Calculated properties

r2SCAN run on Heusler Ru2MnGa(331) surface [Fm-3m] finished: surface energy = 2.66 J/m2
r2SCAN run on Sr2ZrGeO6(110) surface [I4/m] finished: surface energy = 1.26 J/m2
EAM (force field) run on Ni2Cu7 [P-31m], (10-10) surface, 11.2 Å film finished: surface energy = 2.43 J/m2
r2SCAN run on Al15Ti8IrO40(110) surface [P1] finished: surface energy = 1.34 J/m2
r2SCAN+rVV10 run on NH4Zn4RhZr3F24 [P1], (010) surface (remark: may be polar) finished: surface energy = 0.45 J/m2
r2SCAN run on FrK2As(11-21) surface [P6_3cm] (remark: may be polar) finished: surface energy = 0.21 J/m2
r2SCAN+U run on Fe2MoO6(110) surface [Pbcn] finished: surface energy = 0.89 J/m2
r2SCAN+U run on BaCu2O2(101) surface [I4_1/amd] finished: surface energy = 0.83 J/m2
r2SCAN+rVV10 run on K2BaMo2O8 [R-3m], (01-12) surface finished: surface energy = 0.52 J/m2
r2SCAN run on CaLaAgTe3(010) surface [P2_1/m], 10.8 Å thick layer finished: surface energy = 0.66 J/m2
PBEsol run on VMo(210) surface [Pm-3m] finished: surface energy = 3.32 J/m2
r2SCAN run on Nb2V9SiB6(100) surface [P4/mcc] finished: surface energy = 3.39 J/m2
r2SCAN run on VW2Mo2(201) surface [C2/m] finished: surface energy = 3.63 J/m2
r2SCAN+rVV10 run on AgGaTeS(110) surface [Cc] finished: surface energy = 0.46 J/m2
r2SCAN run on zirconium mononitride(10-11) surface [P6_3/mmc] finished: surface energy = 2.19 J/m2
r2SCAN run on La3Pd2ZnIn3 [P-62m], (10-10) surface, ending in half a plane of LaZnIn over In finished: surface energy = 1.15 J/m2
PET-OMat-S (machine-learned potential) run on Ta2VFe(110) surface [P4/mmm], 4.3 Å thick layer finished: surface energy = 2.32 J/m2
r2SCAN run on K3B6O10Br(11-23) surface [R3m] (remark: perhaps lowered by a distortion) finished: surface energy = 0.84 J/m2
r2SCAN run on V5Mn4Fe2(114) surface [I4/mmm] finished: surface energy = 2.55 J/m2
r2SCAN run on W2Mo3Si3 [Ibam], (011) surface finished: surface energy = 2.40 J/m2
r2SCAN run on ScCu2Si2(103) surface [I4/mmm], Cu termination above Si finished: surface energy = 1.42 J/m2
r2SCAN run on TiNiCu2(010) surface [Pmmn], spin-paired calculation finished: surface energy = 1.99 J/m2
r2SCAN run on YAl(001) surface [Cmcm], YAl termination above YAl finished: surface energy = 1.34 J/m2
r2SCAN run on Ag2MgGeTe4(110) surface [I-4] finished: surface energy = 0.40 J/m2
r2SCAN+U run on TaMoO4(111) surface [Cmmm], 2 O termination above TaMo finished: surface energy = 1.50 J/m2
SevenNet-l3i5 (machine-learned potential) run on Hf3Zr2N4 [C2/m], (110) surface, 12.1 Å film finished: surface energy = 1.82 J/m2
r2SCAN run on Na2Cd3GeTe3Se3 [P1], (010) surface finished: surface energy = 0.19 J/m2
r2SCAN run on Nb4C2SiGe [P-6m2], (11-20) surface, 4.8 Å film finished: surface energy = 2.34 J/m2
r2SCAN run on CoNiIr2 [I-4m2], (112) surface finished: surface energy = 2.24 J/m2
SevenNet-0 (machine-learned potential) run on cadmium(II) telluride(100) surface [Pnma], 14.1 Å thick layer finished: surface energy = 0.11 J/m2
r2SCAN+rVV10 run on Li5SbTe(110) surface [I4_1md] finished: surface energy = 0.54 J/m2
r2SCAN run on Mn4GaSb(10-12) surface [P-6m2] finished: surface energy = 0.95 J/m2